Compound  Symmetry  Case  Theory  Remark  Result  experiment
tetragonal BiOBr  No. 129  -  r2SCAN+D3(BJ)  -  hole mass (harmonic mean over directions) 0.987 m_e; median energy of the optical transitions 5.902 eV  -
FePSe  No. 14  +1.5% uniaxial strain parallel to [001]  GAM  doubtful: the gap is so narrow that the bands may be inverted  hole mass (harmonic mean over directions) 0.920 m_e  -
KLi2LuSb2  No. 12  -  DFT (PBEsol)  -  hole mass (harmonic mean over directions) 0.356 m_e; shear modulus (Hill average) 21.32 GPa; Young's modulus (Hill average) 50.83 GPa; Poisson's ratio (Hill average) 0.192; longitudinal speed of sound in a polycrystal 3.340 km/s; transverse speed of sound in a polycrystal 2.062 km/s  -
Bi4Se4IBr2Cl  Cm  -  optPBE-vdW  -  hole mass (harmonic mean over directions) 2.440 m_e; energy of mixing from Bi2Se2IBr and Bi2Se2BrCl in the Pm structure 2.828 meV/atom  -
CuAlTe2  No. 122  -2.25% uniaxial strain parallel to [001]  PBEsol+D3  -  hole mass (harmonic mean over directions) 0.250 m_e  -
CsMnBiCl6  No. 149  -  DFT (r2SCAN)  doubtful  hole mass (harmonic mean over directions) 4.859 m_e  -
ordered Rb0.5Na0.5MgAs  No. 99  -  DFT (PBEsol)  -  hole mass (harmonic mean over directions) 0.595 m_e; shear modulus (Hill average) 14.39 GPa; Young's modulus (Hill average) 35.72 GPa; elastic constant C11 69.13 GPa; elastic constant C12 6.67 GPa  -
Sc2Hg3Sb4  No. 215  -  vdW-DF2  -  hole mass (harmonic mean over directions) 0.139 m_e  -
AgIrS2  P-3m1  -  DFT (r2SCAN)  -  hole mass (harmonic mean over directions) 0.416 m_e; elastic constant C11 186.3 GPa; elastic constant C12 83.70 GPa; elastic constant C13 83.28 GPa; elastic constant C33 119.7 GPa  -
HgSe  No. 62  -  v2-sregTM  -  hole mass (harmonic mean over directions) 0.706 m_e  HgSe (zinc blende, F-43m): hole mass = 0.78 m_e (single value)
C10H8N2S2  P21/c  at 1 GPa  r2SCAN+D3(BJ)-ATM  -  hole mass (harmonic mean over directions) 1.160 m_e  -
Mg2ZnCdTe4  I-4  -  DFT (r2SCAN)  -  hole mass (harmonic mean over directions) 0.347 m_e  -